YCuSn$_2$ [Cmcm]; r2SCAN, for the best-conducting or the mean polarisation; energy of the lowest plasmon for the best-conducting or the mean polarisation 13.65 eV
Rb3Nb(O2)4 [I-42m]; r²SCAN; electron mass (in the ab plane) 2.6 m_e; electron mass (along c) 4.7 m_e